Calculated properties

Nb2Fe3Sn2 (R3m) | WC | me* 0.37 m_e
Y3MgAgAu2In2 (Amm2) | r²SCAN | C44 41.1 GPa | C55 53.7 GPa | C66 57.0 GPa
CuAuSb4 (P2_1/c) | r²SCAN | CIELAB lightness L* 86 | CIE a* 0.00 | CIE b* -1 | metric chroma C*ab 1
SrCdB2O5 (C2/c) | r²SCAN | b-axis electron effective mass 0.45 m_e | electron effective mass me* at 12° from a 0.48 m_e | electron m* at 12° relative to the a–b plane normal 0.58 m_e
BaSr2CaSb2O (I4mm), temperature: 600 K | r2SCAN+rVV10 | 3rd-order/2nd-order force ratio in percent for thermal displacements with classical statistics 24 | percentage share of four-phonon interactions in the scattering of heat-conducting phonons 16 | percent of lattice heat conduction due to interband phonon tunneling 14
BaSr5Mg6 (Cmmm) | r²SCAN | ΔHf -0.04 eV/atom
MnFe2F6 (P4_2/mnm) | r2SCAN+U | cell volume per atom 12.6 Å³/atom
CaBiMn2O6 (Pmn2_1) | r2SCAN+U | cell volume per atom 11.2 Å³/atom